Computed values

- BN (F-43m, cubic): DFT (r2SCAN) (remark: signs depend on the cell's orientation) e14 coefficient -0.97 C m⁻²